Tl4PbPu3O12 [Im-3m] by r²SCAN+U => Vzz at the Tl nucleus 7.59 ×10²¹ V/m², asymmetry parameter of the electric field gradient at Tl 0.20, Vzz at the Pb nucleus 1.15 ×10²¹ V/m², asymmetry parameter of the electric field gradient at Pb 0.49
RbK2SnSb3 [Cm] by r²SCAN+rVV10 => Vzz at the Rb nucleus -3.19 ×10²¹ V/m², asymmetry parameter of the electric field gradient at Rb 0.32, absolute value of the nuclear quadrupole coupling constant of rubidium 10.3 MHz, highest Rb NQR frequency 5.24 MHz, Vzz at the Sn nucleus -15.9 ×10²¹ V/m², asymmetry parameter of the electric field gradient at Sn 0.40
RhPdGe2 [Pmn2_1] by r²SCAN => Vzz at the Rh nucleus -3.30 ×10²¹ V/m², asymmetry parameter of the electric field gradient at Rh 0.71, Vzz at the Pd nucleus 4.67 ×10²¹ V/m², asymmetry parameter of the electric field gradient at Pd 0.15, absolute value of the nuclear quadrupole coupling constant of palladium 74.5 MHz, highest Pd NQR frequency 22.3 MHz
La4ZnSi3 [Pmm2] by r²SCAN => Vzz at the Zn nucleus 4.24 ×10²¹ V/m², asymmetry parameter of the electric field gradient at Zn 0.35, absolute value of the nuclear quadrupole coupling constant of zinc 12.5 MHz, highest Zn NQR frequency 3.67 MHz
Ti3Ag [P4/nmm] by r²SCAN => Vzz at the Ag nucleus -1.25 ×10²¹ V/m², asymmetry parameter of the electric field gradient at Ag 0.00
TlAuHfTe3 [P21/m] by r²SCAN+rVV10 => Vzz at the Tl nucleus 7.03 ×10²¹ V/m², Vzz at the Hf nucleus -10.3 ×10²¹ V/m², absolute value of the nuclear quadrupole coupling constant of hafnium 835 MHz, highest Hf NQR frequency 179 MHz
Sc2Mn2Ni15 [R-3m] by r²SCAN => Vzz at the Sc nucleus 2.11 ×10²¹ V/m², asymmetry parameter of the electric field gradient at Sc 0.00, absolute value of the nuclear quadrupole coupling constant of scandium 11.2 MHz, highest Sc NQR frequency 2.41 MHz, Vzz at the Mn nucleus 4.12 ×10²¹ V/m², asymmetry parameter of the electric field gradient at Mn 0.00
MgZr4Se8 [C2/m] by r²SCAN => Vzz at the Mg nucleus -0.66 ×10²¹ V/m², asymmetry parameter of the electric field gradient at Mg 0.04, absolute value of the nuclear quadrupole coupling constant of magnesium 3.16 MHz, highest Mg NQR frequency 0.949 MHz